formula, symmetry, method, remark, result
Mo2W2Si5Ge3, I4mm, rMS-RPBEl, -, unit-cell volume 336.7 Å³; number of atoms in the cell 24; volume per atom 14.03 Å³
HfAgRbTe3, P21/m, r2SCAN+rVV10, -, volume of the conventional unit cell (Z = 2) 381.2 Å³
Tl2Te (thallium(I) telluride), P-3m1, LDA, -, cell volume V 96.63 Å³; number of atoms in the cell 3; volume per atom 32.21 Å³
fluorite-type lutetium dihydride, Fm-3m, PET-OMat-S (machine-learned potential), -, unit cell volume 126.1 Å³; number of atoms in the cell 12
Cu3Ge2Sb5, P1, r2SCAN+rVV10, -, volume of the unit cell (80 atoms) 1850 Å³; volume per atom 23.12 Å³
W2S, P4/nmm, GFN1-xTB (tight binding), doubtful: it relaxed to a cell whose proportions differ from the given one's by over 8%, unit cell volume (Z = 2) 103.1 Å³
Ru2Li2Ge2B, I4/mmm, r2SCAN, -, conventional cell volume (14 atoms) 218.7 Å³; volume per atom 15.62 Å³
ZnCdMn2O4, I-42m, HSE06, not the ground state, conventional cell volume 219.3 Å³; number of formula units Z 2
Cd4S2SeTe, Pm, r2SCAN, -, cell volume 228.8 Å³; number of formula units Z 1
Sr2Si, Pnma, PET-OMAD-S (machine-learned potential), -, unit-cell volume (Z = 4) 383.1 Å³
TbNi2In, Fm-3m, r2SCAN, -, unit cell volume (Z = 4) 269.8 Å³; volume per atom 16.86 Å³
Na3SiO3NH2, P-1, r2SCAN, -, unit cell volume 214.0 Å³; number of formula units Z 2
RuTa, Imma, PBEsol, -, unit cell volume (8 atoms) 124.7 Å³; volume per atom 15.59 Å³
C28H20N2O2S2, P21/c, PET-MAD-S 1.6+D3(BJ) (machine-learned potential), -, conventional cell volume 1072 Å³; number of formula units Z 2
Np4Se7S3, Pm, r2SCAN, -, volume of the unit cell 315.4 Å³; number of formula units Z 1
Ga3AgHf2, Cm, r2SCAN, -, unit cell volume 209.5 Å³; number of formula units Z 2; volume per atom 17.46 Å³
AlTa, P63/mmc, PET-OMAD-S (machine-learned potential), -, cell volume (4 atoms) 66.89 Å³
Zn5V4, I4/mmm, MACE-MPA-0 (machine-learned potential), -, unit cell volume 250.8 Å³; number of formula units Z 2
LaYNi2Te5, C2, r2SCAN+rVV10, -, volume of the unit cell 3734 Å³; number of formula units Z 16
Pd8Mg6SbAs, P2/m, PBEsol, -, unit-cell volume 252.7 Å³; number of atoms in the cell 16
TiMoGe, R3m, PBE, -, "cell volume (hexagonal axes, 9 atoms) 160.2 Å³; volume per atom 17.80 Å³"
Hf3N2, R3m, MACE-MPA-0 (machine-learned potential), -, unit cell volume (hexagonal axes) 208.4 Å³; number of atoms in the cell 15
Ca2Pb (dicalcium plumbide), Pnma, r2SCAN, -, cell volume (Z = 4) 390.7 Å³; volume per atom 32.56 Å³
CoZr5, P4/mmm, PET-OMat-S (machine-learned potential), -, unit cell volume (6 atoms) 124.8 Å³; volume per atom 20.80 Å³